Computed values

KAm(SO4)2 (P-1) by r²SCAN → hole mass 4° off [10−1] 21 m₀, effective mass of holes at 7° to the ac-plane normal 50 m₀
Rb3SeF7 (P4/mbm) by r²SCAN → hole effective mass in the ab plane 20 m₀, hole effective mass along c 8.9 m₀
CsAgRuCl6 (C2) by r2SCAN+rVV10 → m*h,a 1.8 m₀, hole effective mass along c 30 m₀
Fr3NbTeS3 (R3m) by r2SCAN+rVV10 → hole effective mass in the ab plane 18 m₀, hole effective mass along c 10 m₀
CaRuO4 (I41/amd) by r²SCAN → hole effective mass in the ab plane 4.6 m₀, hole effective mass along c 5.1 m₀
LiRhP2O7 (P21) by r²SCAN → hole effective mass at 7° from the a* axis 5.5 m₀, m*h,b 9.8 m₀, mh* (7° from c) 23 m₀
TlScTe2 (P63/mmc) by r2SCAN+rVV10 → hole effective mass in the ab plane 0.31 m₀, hole effective mass along c 0.13 m₀
Ba3GdLuS6 (R-3c) by r2SCAN+rVV10 → hole effective mass in the ab plane 2.4 m₀, hole effective mass along c 2.0 m₀
Mg4NF5 (C2/m) by r²SCAN → m*h,b 0.38 m₀
UMoO5 (Pcca) by r2SCAN+U → m*h,a 0.74 m₀, hole effective mass along c 2.1 m₀
LiFeV(PO4)2F2 (P1) by r2SCAN+U → hole effective mass at 12° from the a axis 19 m₀, hole effective mass mh* at 14° from the (001) normal 43 m₀
KMnICl2 (P21/m) by r2SCAN+U+rVV10 → hole effective mass at 13° from the a* axis 3.0 m₀, mh* (13° from c) 7.1 m₀, m*h,b 8.5 m₀
LiYS2 (R-3m) by r²SCAN → hole effective mass in the ab plane 2.3 m₀, hole effective mass along c 0.45 m₀
CsRb4CuO2Se (P4/mmm) by r2SCAN+rVV10 → hole effective mass in the ab plane 2.7 m₀, hole effective mass along c 28 m₀
K3Co(CN)6 (P21/c) by r²SCAN → m*h,b 9.0 m₀, mh* (7° from c) 13 m₀, hole effective mass at 7° from the a* axis 40 m₀
CmVO4 (I41/amd) by r²SCAN → hole effective mass in the ab plane 20 m₀, hole effective mass along c 5.2 m₀
Tl2CuCl2F2 (Cmce) by r2SCAN+rVV10 → hole effective mass along c 0.65 m₀, m*h,b 0.65 m₀, m*h,a 2.6 m₀
SrBiGaO5 (C2/c) by r²SCAN → hole mass 2° off [10−1] 2.0 m₀, hole mass 3° off [101] 4.4 m₀, m*h,b 8.9 m₀